Calculated properties

formula & space group & case & theory & result \\
\hline
La2RuAu & P4/mmm & 99Ru Mössbauer spectrum & DFT (r2SCAN) & δ$_{IS}$ (Ru, rel. to Ru metal) -0.01 mm/s; Ru quadrupole coupling constant 0.06 mm/s; zz component of the Ru electric-field-gradient tensor in its principal axis system 0.72 ×10²¹ V/m²; asymmetry parameter of the electric field gradient at Ru 0.00 \\
LiCa$_2$RuO$_6$ & #14 & 99Ru Mössbauer spectrum & DFT (r2SCAN) & δ$_{IS}$ (Ru, rel. to Ru metal) 0.57 mm/s; Ru quadrupole coupling constant 0.27 mm/s; zz component of the Ru electric-field-gradient tensor in its principal axis system 3.55 ×10²¹ V/m²; asymmetry parameter of the electric field gradient at Ru 0.41 \\
Sr6CuRu2O12 & C2/m & 99Ru Mössbauer spectrum & DFT (r2SCAN) & δ$_{IS}$ (Ru, rel. to Ru metal) 0.06 mm/s; Ru quadrupole coupling constant 0.08 mm/s; zz component of the Ru electric-field-gradient tensor in its principal axis system 1.02 ×10²¹ V/m²; asymmetry parameter of the electric field gradient at Ru 0.65 \\
Sc$_2$RuAg & #123 & 99Ru Mössbauer spectrum & DFT (r2SCAN) & δ$_{IS}$ (Ru, rel. to Ru metal) -0.01 mm/s; Ru quadrupole coupling constant 0.54 mm/s; zz component of the Ru electric-field-gradient tensor in its principal axis system 7.02 ×10²¹ V/m²; asymmetry parameter of the electric field gradient at Ru 0.00 \\
Sc4NiRu2 & R-3m & 99Ru Mössbauer spectrum & DFT (r2SCAN) & δ$_{IS}$ (Ru, rel. to Ru metal) 0.28 mm/s; Ru quadrupole coupling constant -0.05 mm/s; zz component of the Ru electric-field-gradient tensor in its principal axis system -0.66 ×10²¹ V/m²; asymmetry parameter of the electric field gradient at Ru 0.00 \\
LaRuRhAs$_2$ & #119 & 99Ru Mössbauer spectrum & DFT (r2SCAN) & δ$_{IS}$ (Ru, rel. to Ru metal) -0.54 mm/s; Ru quadrupole coupling constant -0.02 mm/s; zz component of the Ru electric-field-gradient tensor in its principal axis system -0.23 ×10²¹ V/m²; asymmetry parameter of the electric field gradient at Ru 0.00 \\
Ba3MgRuIrO9 & P-3m1 & 99Ru Mössbauer spectrum & DFT (r2SCAN) & δ$_{IS}$ (Ru, rel. to Ru metal) 0.03 mm/s; Ru quadrupole coupling constant -0.07 mm/s; zz component of the Ru electric-field-gradient tensor in its principal axis system -0.86 ×10²¹ V/m²; asymmetry parameter of the electric field gradient at Ru 0.42 \\
MgNiRuSi & #216 & 99Ru Mössbauer spectrum & DFT (r2SCAN) & δ$_{IS}$ (Ru, rel. to Ru metal) -0.43 mm/s; Ru quadrupole coupling constant 0.00 mm/s \\
YRuIn$_4$ & #51 & 99Ru Mössbauer spectrum & DFT (r2SCAN) & δ$_{IS}$ (Ru, rel. to Ru metal) -0.54 mm/s; Ru quadrupole coupling constant -0.06 mm/s; zz component of the Ru electric-field-gradient tensor in its principal axis system -0.79 ×10²¹ V/m²; asymmetry parameter of the electric field gradient at Ru 0.82 \\
Zr$_3$RuZn$_2$ & #164 & 99Ru Mössbauer spectrum & DFT (r2SCAN) & δ$_{IS}$ (Ru, rel. to Ru metal) 0.12 mm/s; Ru quadrupole coupling constant 0.11 mm/s; zz component of the Ru electric-field-gradient tensor in its principal axis system 1.40 ×10²¹ V/m²; asymmetry parameter of the electric field gradient at Ru 0.00 \\
Mo$_3$Mn$_8$Ru & #156 & 99Ru Mössbauer spectrum & DFT (r2SCAN) & δ$_{IS}$ (Ru, rel. to Ru metal) -0.16 mm/s; Ru quadrupole coupling constant -0.11 mm/s; zz component of the Ru electric-field-gradient tensor in its principal axis system -1.40 ×10²¹ V/m²; asymmetry parameter of the electric field gradient at Ru 0.15 \\
Y$_4$RuCu$_2$Zn & #166 & 99Ru Mössbauer spectrum & DFT (r2SCAN) & δ$_{IS}$ (Ru, rel. to Ru metal) 0.11 mm/s; Ru quadrupole coupling constant 0.17 mm/s; zz component of the Ru electric-field-gradient tensor in its principal axis system 2.15 ×10²¹ V/m²; asymmetry parameter of the electric field gradient at Ru 0.00 \\
Sc3RuGa3Ge2 & P-62m & 99Ru Mössbauer spectrum & DFT (r2SCAN) & δ$_{IS}$ (Ru, rel. to Ru metal) -0.31 mm/s; Ru quadrupole coupling constant 0.22 mm/s; zz component of the Ru electric-field-gradient tensor in its principal axis system 2.79 ×10²¹ V/m²; asymmetry parameter of the electric field gradient at Ru 0.00 \\
Ta2RuB2 & P4/mbm & 99Ru Mössbauer spectrum & DFT (r2SCAN) & δ$_{IS}$ (Ru, rel. to Ru metal) -0.03 mm/s; Ru quadrupole coupling constant -0.15 mm/s; zz component of the Ru electric-field-gradient tensor in its principal axis system -1.88 ×10²¹ V/m²; asymmetry parameter of the electric field gradient at Ru 0.00 \\
BaRuGe$_2$ & #11 & 99Ru Mössbauer spectrum & DFT (r2SCAN) & δ$_{IS}$ (Ru, rel. to Ru metal) -0.44 mm/s; Ru quadrupole coupling constant -0.13 mm/s; zz component of the Ru electric-field-gradient tensor in its principal axis system -1.68 ×10²¹ V/m²; asymmetry parameter of the electric field gradient at Ru 0.55 \\
Y$_2$RuSi & #11 & 99Ru Mössbauer spectrum & DFT (r2SCAN) & δ$_{IS}$ (Ru, rel. to Ru metal) -0.02 mm/s; Ru quadrupole coupling constant -0.79 mm/s; zz component of the Ru electric-field-gradient tensor in its principal axis system -10.2 ×10²¹ V/m²; asymmetry parameter of the electric field gradient at Ru 0.65 \\
Ta$_2$RuPtSn$_2$ & #122 & 99Ru Mössbauer spectrum & DFT (r2SCAN) & δ$_{IS}$ (Ru, rel. to Ru metal) -0.05 mm/s; Ru quadrupole coupling constant 0.08 mm/s; zz component of the Ru electric-field-gradient tensor in its principal axis system 1.04 ×10²¹ V/m²; asymmetry parameter of the electric field gradient at Ru 0.00 \\
URuGa5 & P4/mmm & 99Ru Mössbauer spectrum & DFT (r2SCAN) & δ$_{IS}$ (Ru, rel. to Ru metal) -0.32 mm/s; Ru quadrupole coupling constant -0.23 mm/s; zz component of the Ru electric-field-gradient tensor in its principal axis system -2.92 ×10²¹ V/m²; asymmetry parameter of the electric field gradient at Ru 0.00 \\
NaCaRuCl$_6$ & #163 & 99Ru Mössbauer spectrum & r2SCAN+rVV10 & δ$_{IS}$ (Ru, rel. to Ru metal) -0.67 mm/s; Ru quadrupole coupling constant 1.39 mm/s; zz component of the Ru electric-field-gradient tensor in its principal axis system 17.9 ×10²¹ V/m²; asymmetry parameter of the electric field gradient at Ru 0.02 \\
CrCoRuSi & #216 & 99Ru Mössbauer spectrum & DFT (r2SCAN) & δ$_{IS}$ (Ru, rel. to Ru metal) -0.14 mm/s; Ru quadrupole coupling constant 0.00 mm/s \\
SrRuTaO6 & P312 & 99Ru Mössbauer spectrum & DFT (r2SCAN) & δ$_{IS}$ (Ru, rel. to Ru metal) 0.02 mm/s; Ru quadrupole coupling constant -0.01 mm/s; zz component of the Ru electric-field-gradient tensor in its principal axis system -0.164 ×10²¹ V/m²; asymmetry parameter of the electric field gradient at Ru 0.62 \\
C$_{32}$H$_{36}$Cl$_2$N$_4$O$_4$Ru & #2 & 99Ru Mössbauer spectrum & r2SCAN+rVV10 & δ$_{IS}$ (Ru, rel. to Ru metal) -0.56 mm/s; Ru quadrupole coupling constant 1.33 mm/s; zz component of the Ru electric-field-gradient tensor in its principal axis system 17.1 ×10²¹ V/m²; asymmetry parameter of the electric field gradient at Ru 0.55 \\
SrNiRuP2 & I-4m2 & 99Ru Mössbauer spectrum & DFT (r2SCAN) & δ$_{IS}$ (Ru, rel. to Ru metal) -0.27 mm/s; Ru quadrupole coupling constant -0.06 mm/s; zz component of the Ru electric-field-gradient tensor in its principal axis system -0.73 ×10²¹ V/m²; asymmetry parameter of the electric field gradient at Ru 0.00 \\
BaY$_3$Ru & #194 & 99Ru Mössbauer spectrum & DFT (r2SCAN) & δ$_{IS}$ (Ru, rel. to Ru metal) 0.15 mm/s; Ru quadrupole coupling constant -0.60 mm/s; zz component of the Ru electric-field-gradient tensor in its principal axis system -7.72 ×10²¹ V/m²; asymmetry parameter of the electric field gradient at Ru 0.00 \\
Sr$_6$InRu$_2$O$_{12}$ & #12 & 99Ru Mössbauer spectrum & DFT (r2SCAN) & δ$_{IS}$ (Ru, rel. to Ru metal) -0.10 mm/s; Ru quadrupole coupling constant 0.37 mm/s; zz component of the Ru electric-field-gradient tensor in its principal axis system 4.74 ×10²¹ V/m²; asymmetry parameter of the electric field gradient at Ru 0.54 \\
CaRuF$_5$ & #15 & 99Ru Mössbauer spectrum & DFT (r2SCAN) & δ$_{IS}$ (Ru, rel. to Ru metal) -0.77 mm/s; Ru quadrupole coupling constant -1.40 mm/s; zz component of the Ru electric-field-gradient tensor in its principal axis system -18.1 ×10²¹ V/m²; asymmetry parameter of the electric field gradient at Ru 0.61 \\